First-principles data

crystal, space group, case, functional, remark, result, experimental value
tungsten oxide (WO3), "Pnma, orthorhombic", -, r²SCAN, -, isotropic average of the electronic dielectric tensor 7.94, WO3 (P21/c): electronic permittivity = 5 (300 K)
Tl2CN2, "P-1, triclinic", -, r²SCAN+rVV10, -, average on-site harmonic force constant for thallium 55 N/m; average on-site harmonic force constant for carbon 800 N/m; average on-site harmonic force constant for nitrogen 437 N/m, -
BaCa5Mg4, P4/mmm, -, r²SCAN, "metallic, and in good metals electrons carry most of the heat", ratio of bulk modulus to shear modulus 1.57; v_l 4.38 km s⁻¹; sound velocity v_T (shear mode) 2.57 km s⁻¹; average sound velocity 2.85 km s⁻¹; characteristic Debye temperature Θ 258 K; glass limit of κ_lat 0.49 W/mK, -
LuScSi, I4/mmm, -, r²SCAN, -, lowest zone-center optical phonon frequency (negative if imaginary) 85.98 cm⁻¹, -
silver arsenide (AgAs2), "P21/c, monoclinic", "temperature: 600, bands: hse06, carriers: electrons, doping: 19", perturbation theory (r²SCAN), -, optical dielectric constant (AMSET input) 16.2, -
Mg2InSi, P21/m, -, r²SCAN, -, Re ε_r at 633 nm wavelength 4.3; ε″(633 nm) 33, -
lithium platinum phosphide (Li2PtP2), "P4/mbm, tetragonal", -, r²SCAN, -, Im ε_inter at ħω = 0.5 eV 9.7; Im ε_inter at ħω = 0.75 eV 4.1; Im ε_inter at ħω = 1 eV 3.5; Im ε_inter at ħω = 1.25 eV 2.9; Im ε_inter at ħω = 1.5 eV 2.5; Im ε_inter at ħω = 2 eV 2.6, -
AlAsO3, "R-3, rhombohedral", (0001)-oriented surface, r²SCAN+D4, -, surface ionization potential 6.03 eV, -
zirconium nickel antimonide (ZrNiSb), "Pnma, orthorhombic", compare: mixture, PBEsol against the same mixture relaxed again, -, PBEsol energy relative to the mixture of competing phases -8 meV atom⁻¹, -
yttrium platinum silicide (Y4Pt3Si), "Pmm2, orthorhombic", -, r²SCAN, -, N(E_F) 0.62 per eV per atom, -
C6H8N10S2Zn, P-1, -, r²SCAN+rVV10, -, shear modulus μ 3.7 GPa; elastic modulus (E) 10.3 GPa; negative ratio of transverse to axial strain 0.38; ρ_calc 1.88 g cm⁻³; bulk modulus 13.9 GPa; A^U 5.9, -
Ga2AlPAs2, Imm2, -3% biaxial strain in the (010) plane, PBEsol, -, calculated bandgap 0.70 eV, -
titanium tantalum carbide (Ti3TaC), "C2/m, monoclinic", -, r²SCAN, -, unscreened plasma energy of the conduction electrons 2.57 eV; minimum unscreened plasma energy over polarizations 2.17 eV; lowest plasmon frequency 20.11 eV; solar absorptivity of the opaque material 44 %; luminous transmittance of a 10 nm thick film 26 %; width of the hyperbolic region 0.00 eV, -
BeSeO3·H2O, "P212121, orthorhombic", "gallium substitutional on beryllium (Ga_Be), in the growth regime where the defect forms most readily", r²SCAN with HSE06 band edges, further charges may be stable, midgap formation energy 1.73 eV, -
Sc2MgIr4In, P4/mmm, -, r²SCAN, -, average QTAIM charge of Sc 1.64 e; average QTAIM charge of Mg 1.62 e; average QTAIM charge of Ir -1.41 e; average QTAIM charge of In 0.74 e, -
Pd2PtAg intermetallic, "Cmmm, orthorhombic", -, r²SCAN, -, total DOS at the Fermi energy calculated with SOC 0.98 per eV per atom, -
Cs3K(SeO3)2, "P-3m1, trigonal", -, r²SCAN, -, conduction-band effective mass 2.60 m_e, -
hexagonal BN, -, interstitial hydrogen atom complexed with a carbon substitutional on nitrogen (H_i–C_N), HSE06, C_N–H_i(-2) is lower with its parts further apart, "association energy (positive means attraction) for n-type limit, E_F = E_c -0.74 eV", -
Mg5Hf3, I4/mmm, -, PBEsol, -, electronic density of states near the Fermi level (within about 0.2 eV) 0.944 states/eV per atom, -
BiZnO3, R3, -, HSE06 + spin-orbit coupling, -, "intrinsic Seebeck coefficient along the a axis at 900 K -422 μV K⁻¹; thermopower S (undoped, c direction, 900 K) -464 μV K⁻¹", -
bismuth vanadium fluoride (BiVF6), "R-3, rhombohedral", -, WC, doubtful: it relaxed to a cell whose proportions differ from the given one's by over 8%, total magnetic moment per atom 0.25 μ_B/atom, -
CuAlSi2P4, "Pmn21, orthorhombic", -, r²SCAN, -, formation energy from the elements -0.38 eV per atom, -
La3Mg2Ni4 intermetallic, "C2/m, monoclinic", -, r²SCAN, -, per-atom electron population of the occupied La(5d) states 2.5; band center ε_5d − E_F of occupied La states -1.89 eV; per-atom electron population of the occupied La(4f) states 0.2; band center ε_4f − E_F of occupied La states -1.49 eV; per-atom electron population of the occupied Ni(3d) states 8.9; band center ε_3d − E_F of occupied Ni states -1.67 eV, -
hafnium molybdenum boride (Hf2MoB6), "P6/mmm, hexagonal", -, r²SCAN, -, stiffness matrix element C11 596 GPa; stiffness matrix element C12 95.7 GPa; stiffness matrix element C13 155 GPa; stiffness matrix element C33 432 GPa; stiffness matrix element C44 221 GPa, -